First-principles data

Q: What does r2SCAN, against HSE06's band edges give for the Rh_Ge defect in ordered Ge0.1875Si0.8125 (space group P1)?
A: The defect's donor level, below the conduction-band bottom is 0.51 eV, the defect's acceptor level, above the valence-band top is 0.88 eV and the defect's deepest level, from the nearer band edge is 0.51 eV.

Q: What does r2SCAN + SOC give for holes in scheelite LuNbO4 (space group I41/a)?
A: The Seebeck coefficient at 600 K (doping 1e+18 per cm³) is 826 μV/K, the Seebeck coefficient at 600 K (doping 1e+19 per cm³) is 628 μV/K, the Seebeck coefficient at 600 K (doping 1e+20 per cm³) is 430 μV/K and the Seebeck coefficient at 600 K (doping 1e+21 per cm³) is 238 μV/K.

Task: estimate the r²SCAN result for B11 AuTi.
Answer: lowest optical phonon at the zone centre (negative if imaginary) 100.4 cm⁻¹

Task: estimate the r2SCAN+rVV10 result for SnAsTe3 (space group P21/m).
Answer: elastic constant (C44) 15.7 GPa, elastic constant (C55) 13.0 GPa, elastic constant (C66) 6.8 GPa, elastic constant (C15) -1.9 GPa, elastic constant (C25) -2.7 GPa and elastic constant (C35) 8.4 GPa

Q: What does HSE06 give for O on P's site in Sr3AlP3 (space group Cmce) (site 8f at 0 0.21 0.4) (remark: further charges may be stable)?
A: The transition level above valence band (+1/-1) is 1.76 eV and the transition level below conduction band (+1/-1) is 0.04 eV.

Q: What does HSE06 give for α-As2Te3 (space group C2/m)?
A: The theoretical least direct gap is 0.91 eV, the theoretical band gap with spin-orbit coupling is 0.65 eV, the density is 5.85 g/cm³ and the energy above competing phases is 6 meV/atom.
As measured, As2Te3 (C2/m) has a band gap of 1.0 eV (298 K) and a density of 6 g/cm³ (300 K).

Task: estimate the r²SCAN result for RhNi4Ti (space group F-43m).
Answer: volume 11.8 Å³ per atom

Q: What does OFR2 give for marcasite-type iron diselenide?
A: The elastic constant C33 is 255 GPa, the elastic constant C44 is 77.0 GPa and the elastic constant C66 is 122 GPa.

Task: estimate the r²SCAN result for La2WO5 (space group Cm).
Answer: formation energy -3.10 eV per atom

Q: What does r²SCAN give for AlZn3Ag (space group Cm)?
A: The field gradient Vzz (Ag) is -1.72 ×10²¹ V/m², the field gradient's asymmetry (Ag) is 0.97, the field gradient Vzz (Al) is -1.25 ×10²¹ V/m², the field gradient's asymmetry (Al) is 0.55, the quadrupole coupling size (Al) is 4.42 MHz and the highest NQR line (Al) is 1.26 MHz.

Task: estimate the r²SCAN result for Pd4AuBi (space group C2/m).
Answer: absorption of a small sphere in water (400 to 700 nm) 18 μm²/μm³ and absorption of a small sphere in water (700 to 1350 nm) 4.5 μm²/μm³

Q: What does r²SCAN give for Rh2V5Nb (space group P-4m2) (remark: metallic, and in good metals electrons carry most of the heat)?
A: The bulk over shear modulus is 2.11, the longitudinal sound speed is 6.73 km/s, the transverse sound speed is 3.63 km/s, the mean sound speed is 4.05 km/s, the Debye temperature is 500 K and the minimum lattice thermal conductivity is 1.3 W/(m K).

Task: estimate the r2SCANh result for CdHg3S2Te2 (space group Amm2).
Answer: volume 30.2 Å³ per atom

Q: What does r2SCAN+rVV10 give for the 237Np Mössbauer spectrum of CuNpI6 (space group C2/m)?
A: The isomer shift against NpAl2 (Np) is 2 mm/s.

Q: What does r2SCAN + SOC give for SnAgSeF (space group P4/nmm) (remark: The undoped crystal's own electrons and holes change the coefficient by 10 μV/K or more up to 10¹⁸ per cm³ at 900 K, and the second set's often at heavier doping and lower temperature too. Those values hang on the gap, and on giving electrons and holes the same relaxation time. r2SCAN usually makes a gap too narrow. HSE06 gives these bands a gap of 1.60 eV)?
A: The undoped Seebeck coefficient (a, 600 K) is 31 μV/K, the undoped Seebeck coefficient (c, 600 K) is -1093 μV/K and the undoped Seebeck coefficient (c, 900 K) is -808 μV/K.

Task: estimate the r2SCAN+rVV10 result for Fm-3m Au(110) on Pnma Sr2Si(010), fit 2 (remark: this method failed a lab check: work of separation).
Answer: work of separation 2.53 J/m²